DFT results

Calculations on ZrAsS (P4/nmm, No. 129) with r²SCAN+rVV10 yield a mass density of 6.03 g/cc, a cohesive energy of the solid of 5.36 eV atom⁻¹ and a Fermi-level density of states of 0.40 per eV per atom.